Calculated properties

crystal, theory, remark, S_vib(300 K) [k_B per atom], energy of zero-point motion [meV atom⁻¹]
amorphous Zn55Al26In13Si6 oxide, r2SCAN+rVV10, a learned potential made the glass, 2.41, 71.0
TaGaOx glass (Ta:Ga = 63:37), r2SCAN+rVV10, a learned potential made the glass, 2.42, 72.1
non-crystalline Co–P (82 at.% Co and 18 at.% P), r2SCAN, a learned potential made the glass, 3.39, 39.9
"B0.5N0.5:H glass (8 at.% H, 2.975 g/cm3)", r2SCAN+rVV10, a learned potential made the glass; the glass is under strong stress, 0.597, 165
"Zr-La-O-N glass (cation ratio Zr:La = 85:15, N/(N+O) = 0.2)", r2SCAN+rVV10, a learned potential made the glass, 2.41, 65.4
"Si-Mg-B-O-N glass (cation ratio Si:Mg:B = 69:23:8, N/(N+O) = 0.05)", r2SCAN+rVV10, a learned potential made the glass, 1.71, 101
"non-crystalline Fe–Co–B (51 at.% Fe, 17 at.% Co and 32 at.% B)", r2SCAN, a learned potential made the glass, 2.63, 56.4
amorphous Si oxynitride with 15% N, r2SCAN+rVV10, a learned potential made the glass, 1.55, 106
"Ge–As–Te–Se glass (50 at.% Ge, 14 at.% As, 26 at.% Te and 10 at.% Se)", r2SCAN+rVV10, a learned potential made the glass, 4.96, 25.2
"As–Te–Se glass (25 at.% As, 49 at.% Te and 26 at.% Se)", r2SCAN+rVV10, a learned potential made the glass, 5.66, 20.8
amorphous W61Ni39, r2SCAN, a learned potential made the glass; some cells are partly ordered, 4.20, 30.0
"Ge–Se–S glass (14 at.% Ge, 19 at.% Se and 67 at.% S)", r2SCAN+rVV10, a learned potential made the glass, 4.11, 39.4
SnInSiOx glass (Sn:In:Si = 52:38:10), r2SCAN+rVV10, a learned potential made the glass, 2.41, 69.7
amorphous Si44H30C19O7 at 2.209 g/cm³, r2SCAN+rVV10, a learned potential made the glass, 1.37, 132
TiAlHfOx glass (Ti:Al:Hf = 48:40:12), r2SCAN+rVV10, a learned potential made the glass, 1.91, 80.1
"Ga–Te–Se glass (23 at.% Ga, 7 at.% Te and 70 at.% Se)", r2SCAN+rVV10, a learned potential made the glass, 4.96, 26.1